Computed values

r2SCAN gives Rb2Li2ThSe4 in #12 an electronic band gap at the r2SCAN level without SOC of 2.61 eV.
r2SCAN predicts that TlC3H2S in #2 has an electronic band gap at the r2SCAN level without SOC of 1.94 eV.